Simulation summary

According to EAM (force field), Co5Pd4 (space group I4/mmm) has a unit cell volume of 233.4 Å³ and a number of atoms in the cell of 18. According to PBEsol, LuGaAl2O6 (space group R3) has a conventional cell volume (hexagonal axes) of 297.8 Å³, a number of formula units Z of 3 and a volume per atom of 9.925 Å³. At the PBEsol level, KLiNb2O6 (space group R3) shows a unit cell volume (hexagonal axes) of 371.1 Å³, a number of formula units Z of 3 and a volume per atom of 12.37 Å³. At the HSE06 level, ScZrAl4 (space group F-43m) shows a volume of the conventional unit cell (Z = 4) of 426.0 Å³. At the r²SCAN level, Cs2B3ON3 (space group P321) shows a cell volume (Z = 1) of 167.9 Å³ and a volume per atom of 18.66 Å³. According to r²SCAN, AlH3 (space group R-3c) has a cell volume (hexagonal axes) of 199.3 Å³ and a number of formula units Z of 6. According to r²SCAN, Ca2CdO3 (space group Cmcm) has a unit cell volume of 383.0 Å³ and a number of atoms in the cell of 24. According to PBEsol, NaAg3ZrSe4 (space group P-43m) has a unit cell volume of 241.5 Å³ and a number of atoms in the cell of 9. At the HSE06 level, Cd5Se3Te2 (space group R3m) shows a unit-cell volume (hexagonal axes) of 943.4 Å³ and a number of formula units Z of 3. At the r²SCAN level, PdAuSb4 (space group P2/m) shows a unit-cell volume of 151.1 Å³, a number of formula units Z of 1 and a volume per atom of 25.18 Å³. At the PBEsol level, Al2S2Se (space group Imm2) shows a cell volume V (Z = 2) of 222.3 Å³ and a volume per atom of 22.23 Å³. At the r²SCAN level, Lu2Sc4SiS5 (space group Cmcm) shows a volume of the conventional unit cell (48 atoms) of 913.0 Å³ and a volume per atom of 19.02 Å³. According to MACE-MPA-0 (machine-learned potential), Hf2ZnAl (space group Pmmm) has a cell volume (4 atoms) of 73.36 Å³. According to PET-OMat-S (machine-learned potential), ScFePt2 (space group C2/m) has a volume of the unit cell (8 atoms) of 123.4 Å³. According to LDA, Zn3HgSe4 (space group R3m) has a conventional cell volume (hexagonal axes) of 559.0 Å³ and a number of formula units Z of 3. At the PBE+U level, MnO (space group I-4m2) shows a unit-cell volume (4 atoms) of 55.44 Å³ and a volume per atom of 13.86 Å³. According to HISS, Ga4Al2As3P3 (space group P3m1) has a unit cell volume of 255.3 Å³ and a number of atoms in the cell of 12. According to MEAM (force field), MgAl7 (space group R-3m) has a volume of the unit cell (hexagonal axes) of 415.2 Å³, a number of formula units Z of 3 and a volume per atom of 17.30 Å³. According to r2SCAN+D4, Bi6PoTe2 (space group P-3m1) has a volume of the unit cell (9 atoms) of 314.1 Å³ and a volume per atom of 34.90 Å³. At the MACE-MPA-0+D3(BJ) (machine-learned potential) level, KLiZn3O4 (space group Cm) shows a cell volume of 225.8 Å³ and a number of formula units Z of 2. According to OFR2, L12 Zr3Al has a volume of the conventional unit cell (Z = 1) of 82.92 Å³. According to r²SCAN, CdGeS3 (space group Cc) has a cell volume (20 atoms) of 465.0 Å³. At the r²SCAN level, Ti3MnB8 (space group P6/mmm) shows a unit cell volume (Z = 1) of 100.1 Å³ and a volume per atom of 8.340 Å³. According to r²SCAN, SrZnGe (space group P-6m2) has a unit cell volume of 73.98 Å³, a number of formula units Z of 1 and a volume per atom of 24.66 Å³. At the r²SCAN level, Ba2Zn3Ga4Ge (space group P-4m2) shows a unit-cell volume (10 atoms) of 220.0 Å³. According to PBE+D3(BJ), indium(II) sulfide (InS) (space group C2/m) has a volume of the unit cell of 184.0 Å³ and a number of formula units Z of 4. According to PBEsol, LaPdSb2 (space group P4/nmm) has a unit cell volume of 198.6 Å³ and a number of atoms in the cell of 8. According to MACE-MPA-0+D3(BJ) (machine-learned potential), ZrSi2O6 (space group C222) has a volume of the unit cell of 310.6 Å³, a number of formula units Z of 2 and a volume per atom of 17.25 Å³. According to EAM (force field), Co4PdPt3 (space group P-6m2) has a unit cell volume (8 atoms) of 102.2 Å³. At the r2SCAN+rVV10 level, Ni3Cu (space group I4/mmm) shows a unit cell volume of 84.73 Å³, a number of atoms in the cell of 8 and a volume per atom of 10.59 Å³. According to PBE, Gd3InN (space group Pm-3m) has a volume of the conventional unit cell (Z = 1) of 116.6 Å³. According to r²SCAN, NaLiTe (space group P-62m) has a unit cell volume (Z = 3) of 220.6 Å³.